Q: What does r2SCAN meta-GGA give for Ba3Sr (space group Cmcm)?
A: The average Bader volume of Ba is 59.5 Å³ and the average Bader volume of Sr is 71.8 Å³.

Task: estimate the r2SCAN meta-GGA result for tetragonal Mg<sub>2</sub>Ru<sub>5</sub>GeSi<sub>2</sub> (space group P4/mbm, tetragonal).
Answer: average Bader volume of Mg 5.6 Å³, average Bader volume of Ru 19.8 Å³, average Bader volume of Ge 13.0 Å³ and average Bader volume of Si 10.7 Å³

Q: What does r2SCAN meta-GGA give for orthorhombic Cs<sub>3</sub>IO<sub>5</sub> (space group Cmcm, orthorhombic)?
A: The average Bader volume of Cs is 34.3 Å³, the average Bader volume of I is 10.9 Å³ and the average Bader volume of O is 17.1 Å³.

Q: What does r2SCAN+rVV10 give for rhombohedral FrYbS<sub>2</sub> (space group R-3m, rhombohedral)?
A: The average Bader volume of Fr is 37.6 Å³, the average Bader volume of Yb is 14.7 Å³ and the average Bader volume of S is 31.3 Å³.

Task: estimate the r2SCAN meta-GGA result for rhombohedral CaCu<sub>4</sub>As<sub>2</sub> (space group R-3m, rhombohedral).
Answer: average Bader volume of Ca 13.6 Å³, average Bader volume of Cu 12.6 Å³ and average Bader volume of As 23.4 Å³

Q: What does r2SCAN meta-GGA give for hexagonal Mg<sub>3</sub>Ni<sub>2</sub>RhIn<sub>3</sub> (space group P-62m, hexagonal)?
A: The average Bader volume of Mg is 5.8 Å³, the average Bader volume of Ni is 18.9 Å³, the average Bader volume of Rh is 27.9 Å³ and the average Bader volume of In is 23.2 Å³.

Q: What does r2SCAN meta-GGA give for MnNi2P (space group Pnma)?
A: The average Bader volume of Mn is 10.8 Å³, the average Bader volume of Ni is 11.3 Å³ and the average Bader volume of P is 13.5 Å³.

Task: estimate the r2SCAN+U result for trigonal NaCe<sub>2</sub>Br<sub>6</sub> (space group P-31m, trigonal).
Answer: average Bader volume of Na 10.6 Å³, average Bader volume of Ce 23.0 Å³ and average Bader volume of Br 43.9 Å³

Task: estimate the r2SCAN meta-GGA result for tetragonal TiNi<sub>12</sub>Ga<sub>3</sub> (space group P4/mmm, tetragonal).
Answer: average Bader volume of Ti 8.8 Å³, average Bader volume of Ni 11.4 Å³ and average Bader volume of Ga 11.0 Å³

Task: estimate the r2SCAN meta-GGA result for hexagonal ZrNi<sub>5</sub> (space group P6/mmm, hexagonal).
Answer: average Bader volume of Zr 13.6 Å³ and average Bader volume of Ni 12.3 Å³

Q: What does r2SCAN meta-GGA give for YFe2Si2 (space group I4/mmm)?
A: The average Bader volume of Y is 14.4 Å³, the average Bader volume of Fe is 13.4 Å³ and the average Bader volume of Si is 18.4 Å³.

Task: estimate the r2SCAN meta-GGA result for tetragonal LaY<sub>4</sub>Al<sub>5</sub> (space group P4/mmm, tetragonal).
Answer: average Bader volume of La 25.1 Å³, average Bader volume of Y 17.7 Å³ and average Bader volume of Al 29.2 Å³

Task: estimate the r2SCAN meta-GGA result for Mg4Ni3Cu (space group P4/mmm).
Answer: average Bader volume of Mg 5.5 Å³, average Bader volume of Ni 22.9 Å³ and average Bader volume of Cu 22.2 Å³

Q: What does r2SCAN meta-GGA give for CoCuLa₂Zn (space group P2₁/m, #11)?
A: The average Bader volume of La is 24.5 Å³, the average Bader volume of Co is 18.4 Å³, the average Bader volume of Cu is 22.8 Å³ and the average Bader volume of Zn is 18.0 Å³.

Task: estimate the r2SCAN+rVV10 result for tetragonal TeSe (space group I4/mmm, tetragonal).
Answer: average Bader volume of Te 28.1 Å³ and average Bader volume of Se 26.4 Å³

Task: estimate the r2SCAN meta-GGA result for beta-copper tetraborate.
Answer: average Bader volume of Cu 9.4 Å³, average Bader volume of B 1.2 Å³ and average Bader volume of O 10.7 Å³

Q: What does r2SCAN+rVV10 give for rhombohedral Ca<sub>2</sub>NiZn (space group R3m, rhombohedral)?
A: The average Bader volume of Ca is 24.6 Å³, the average Bader volume of Ni is 30.4 Å³ and the average Bader volume of Zn is 25.7 Å³.

Task: estimate the r2SCAN+rVV10 result for monoclinic C<sub>10</sub>H<sub>10</sub>O<sub>12</sub>Zn<sub>2</sub> (space group P2<sub>1</sub>/c, monoclinic).
Answer: average Bader volume of Zn 10.2 Å³, average Bader volume of H 2.7 Å³, average Bader volume of C 7.8 Å³ and average Bader volume of O 16.0 Å³

Task: estimate the r2SCAN meta-GGA result for cubic Zr<sub>7</sub>Te (space group Fm-3m, cubic).
Answer: average Bader volume of Zr 21.5 Å³ and average Bader volume of Te 30.3 Å³

Q: What does r2SCAN meta-GGA give for orthorhombic La<sub>2</sub>Ga (space group Immm, orthorhombic)?
A: The average Bader volume of La is 29.1 Å³ and the average Bader volume of Ga is 31.1 Å³.

Task: estimate the r2SCAN meta-GGA result for MgIr2Si2 (space group I4/mmm).
Answer: average Bader volume of Mg 6.3 Å³, average Bader volume of Ir 24.1 Å³ and average Bader volume of Si 12.1 Å³

Q: What does r2SCAN meta-GGA give for monoclinic La<sub>3</sub>Ni<sub>3</sub>Ge (space group C2/m, monoclinic)?
A: The average Bader volume of La is 24.2 Å³, the average Bader volume of Ni is 20.2 Å³ and the average Bader volume of Ge is 19.9 Å³.

Q: What does r2SCAN+rVV10 give for C11H7ClFN3O (space group Cc)?
A: The average Bader volume of C is 9.0 Å³, the average Bader volume of H is 5.6 Å³, the average Bader volume of O is 18.6 Å³, the average Bader volume of N is 14.8 Å³, the average Bader volume of Cl is 28.7 Å³ and the average Bader volume of F is 17.4 Å³.

Task: estimate the r2SCAN+U result for monoclinic Cs<sub>2</sub>NpBr<sub>4</sub>Cl<sub>2</sub> (space group C2/m, monoclinic).
Answer: average Bader volume of Cs 40.0 Å³, average Bader volume of Np 19.0 Å³, average Bader volume of Br 40.5 Å³ and average Bader volume of Cl 34.9 Å³